Calculated properties

At the DFT-PBEsol level, Mn₂CoAl (space group F4̄3m) (remark: doubtful) shows a unit cell volume of 179.9 Å³ and a number of atoms in the cell of 16.

At the PET-OMat-S (machine-learned potential) level, Sn₂InSbSe₅ (space group Cm) shows a unit cell volume (Z = 2) of 516.1 Å³.

According to DFT-PBEsol, K₂WAgF₆ (space group Fm3̄m) has a unit cell volume of 695.3 Å³ and a number of atoms in the cell of 40.

At the PBE+D3(BJ) level, SbSI (space group P2₁/m) shows a unit-cell volume (Z = 4) of 379.8 Å³.

According to DFT-r2SCAN, K2HfF6 (space group C2/c) has a unit-cell volume (36 atoms) of 512.6 Å³.

According to r2SCANh, Tl₄Au₆Se₅ (space group P6̄2c) has a volume of the conventional unit cell of 845.1 Å³ and a number of formula units Z of 2.

According to r2SCAN+rVV10, LiFeCl₄ (space group P4̄2c) has a volume of the unit cell of 298.9 Å³ and a number of formula units Z of 2.

According to PET-OMAD-S (machine-learned potential), PtCu (space group P6̄m2) has a unit-cell volume (Z = 1) of 26.81 Å³ and a volume per atom of 13.40 Å³.

At the DFT-PBEsol level, ErAuCu₄ (space group F4̄3m) shows a cell volume (24 atoms) of 343.6 Å³.

According to DFT-r2SCAN, PbSnS₃ (space group P2₁/m) has a unit-cell volume of 260.9 Å³, a number of atoms in the cell of 10 and a volume per atom of 26.09 Å³.

At the OFR2 level, VWTi₂C₄ (space group R3̄m) shows a conventional cell volume (hexagonal axes) of 235.7 Å³ and a number of formula units Z of 3.

At the DFT-PBEsol level, Ta₂CO (space group P4/mmm) shows a conventional cell volume of 43.60 Å³, a number of atoms in the cell of 4 and a volume per atom of 10.90 Å³.